We ran r²SCAN+rVV10 on the (1 1 6) facet of CuIn<sub>2</sub>PSe<sub>2</sub> in I-4m2 (Se-terminated, with CuIn<sub>2</sub>P beneath, from the bulk band edges) and found that its surface ionisation energy is 4.91 eV. When Pd<sub>3</sub>Pt<sub>2</sub>Y in R-3m is calculated with r²SCAN, the average QTAIM charge of Y is 1.75 e, the average QTAIM charge of Pd is -0.37 e and the average QTAIM charge of Pt is -0.32 e. When a pair made of Al at the Si position and F at an interstitial site in alpha-quartz silica is calculated with HSE06 (remark: Al_Si–F_i(0) can rearrange into a lower defect; Al_Si–F_i can rearrange into a lower defect; F_i can rearrange into a lower defect), the binding energy (positive means attraction) for Al<sub>Si</sub><sup>×</sup> + F<sub>i</sub><sup>×</sup> ⇌ (Al<sub>Si</sub>–F<sub>i</sub>)<sup>×</sup> is 1.54 eV. When C<sub>15</sub>H<sub>15</sub>ClN<sub>2</sub>O<sub>3</sub> in P-1 is calculated with r²SCAN+rVV10, the formation energy relative to the convex hull is 203 meV atom⁻¹, the crystal binding energy relative to isolated atoms is 4.97 eV/atom and the mass per unit volume is 1.48 g/cc. When Ga<sub>2</sub>Mg<sub>2</sub>Se<sub>5</sub> in P-3m1 (at T = 300 K) is calculated with r²SCAN+rVV10, the percentage ratio of third-order to harmonic forces under classical thermal sampling is 20, the % of heat-carrying phonon scattering from 4ph processes is 8 and the percentage contribution of tunneling to thermal conductivity is 2. When Sc3Ag2Al4 in C2/m is calculated with r²SCAN, the formation energy per atom is -0.43 eV/atom. When HfS<sub>3</sub>Se<sub>5</sub>Sn<sub>3</sub> in P3m1 is calculated with MACE-MPA-0+D3(BJ) (machine-learned potential), the average volume per atom is 24.3 Å3/atom. When AgGd<sub>3</sub>O<sub>6</sub> in P-1 is calculated with r²SCAN, the formation energy per atom is -2.86 eV/atom. When GaMnO<sub>6</sub>Te in C2/c (at T = 600 K) is calculated with r²SCAN+U, the κ<sub>lat</sub> is 4.1 W m-1 K-1, the phonon thermal conductivity of the isotopically pure crystal is 4.1 W m-1 K-1, the lattice thermal conductivity of a polycrystal with 100 nm grains is 3.4 W m-1 K-1, the phononic thermal diffusivity is 1.1 mm²/s, the constant-volume heat capacity is 3.55 MJ/(m³ K) and the specific-heat-weighted anharmonic phonon linewidth in percent of frequency is 3.2. When Ni<sub>5</sub>Pt<sub>5</sub>V<sub>2</sub> in C2/m is calculated with r²SCAN, the formation energy per atom is -0.31 eV/atom. We ran rVV10 on Al<sub>2</sub>FeIr<sub>2</sub>MnZr<sub>2</sub> in P-4m2 (remark: without LO-TO splitting) and found that its top zone-centre optical mode is 326 cm^-1. When AuC<sub>2</sub>SbY<sub>4</sub> in P-6m2 is calculated with r²SCAN, the occupied Sb 5s band center relative to the Fermi level is -9.28 eV, the n(Sb 5p) per atom summed over filled states is 3.6 and the occupied Sb 5p band center relative to the Fermi level is -2.56 eV. When Cs2LiEuBr6 in Fm-3m is calculated with r²SCAN+rVV10, the bulk modulus is 22 GPa. When Na3PaPu2Se6 in C2/m is calculated with r²SCAN+rVV10, the ρλ figure of merit along the worst transport axis is 559 ×10⁻¹⁶ Ω m² and the charge-current spin polarization P<sub>j</sub> is 100 %. We ran r²SCAN on BaCaNi<sub>4</sub>Si<sub>2</sub> in P-6m2 and found that its ω<sub>p</sub> is 4.95 eV, its rms band velocity at the Fermi level is 5.39 ×10⁵ m/s, its figure of merit ρ<sub>0λ</sub> is 11.8 ×10⁻¹⁶ Ω m², its minimum plasma frequency is 0.76 eV, its largest principal value of ω<sub>p</sub> is 6.04 eV and its resistivity–mean free path product along the best axis is 7.98 ×10⁻¹⁶ Ω m². We ran r²SCAN on Na<sub>3</sub>S<sub>6</sub>U<sub>2</sub>V in C2/m and found that its energy separation to the next valence band of the same spin is 0.00 eV. We ran r²SCAN on O<sub>5</sub>Si<sub>2</sub>Zn in Pnnm (remark: without LO-TO splitting) and found that its top zone-centre optical mode is 1229 cm^-1. When Bi<sub>2</sub>Rh<sub>3</sub>Te<sub>2</sub> in P2<sub>1</sub>/c is calculated with r²SCAN, the n(Rh 4d) per atom summed over filled states is 8.4, the occupied Rh 4d band center relative to the Fermi level is -2.63 eV, the n(Bi 6s) per atom summed over filled states is 1.8, the occupied Bi 6s band center relative to the Fermi level is -11.26 eV, the n(Bi 6p) per atom summed over filled states is 3.0 and the occupied Bi 6p band center relative to the Fermi level is -3.31 eV. When Cs2Li2TiO4 in P-1 is calculated with r²SCAN, the average QTAIM charge of Cs is 0.82 e, the average QTAIM charge of Li is 0.89 e, the average QTAIM charge of Ti is 2.15 e and the average QTAIM charge of O is -1.39 e. When a lanthanum–oxygen divacancy in rhombohedral LAO in R-3c is calculated with HSE06, the binding energy (positive means attraction) for V<sub>La</sub><sup>×</sup> + V<sub>O</sub><sup>••</sup> ⇌ (V<sub>La</sub>–V<sub>O</sub>)<sup>••</sup> is 0.40 eV, the binding energy (positive means attraction) for V<sub>La</sub>′ + V<sub>O</sub><sup>••</sup> ⇌ (V<sub>La</sub>–V<sub>O</sub>)<sup>•</sup> is 0.78 eV, the binding energy (positive means attraction) for V<sub>La</sub>′′ + V<sub>O</sub><sup>••</sup> ⇌ (V<sub>La</sub>–V<sub>O</sub>)<sup>×</sup> is 1.00 eV, the binding energy (positive means attraction) for V<sub>La</sub>′′′ + V<sub>O</sub><sup>••</sup> ⇌ (V<sub>La</sub>–V<sub>O</sub>)′ is 1.27 eV, the binding energy (positive means attraction) for V<sub>La</sub>′′′ + V<sub>O</sub><sup>•</sup> ⇌ (V<sub>La</sub>–V<sub>O</sub>)′′ is 0.55 eV and the binding energy (positive means attraction) for V<sub>La</sub>′′′ + V<sub>O</sub><sup>×</sup> ⇌ (V<sub>La</sub>–V<sub>O</sub>)′′′ is -0.08 eV. We ran HSE06 on KLaO<sub>6</sub>Ti<sub>2</sub> in C2/m (ε_[010] = -1%, uniaxial) and found that its theoretical band gap is 5.13 eV. When CuHfRh<sub>2</sub> in Fm-3m is calculated with r²SCAN, the spectral position of the reflectivity minimum is 560 nm and the reflectance at the dip minimum is 43 %. We ran r²SCAN on Cd3IO6 in R-3 and found that its average volume per atom is 14.1 Å3/atom. When a neutral Ti vacancy in Cr<sub>2</sub>MnTi in F-43m (32-atom supercell) is calculated with GGA-PBEsol, the mean outward NN displacement Δr around the defect is -0.088 Å and the maximum host-atom displacement Δr<sub>max</sub> is 0.136 Å.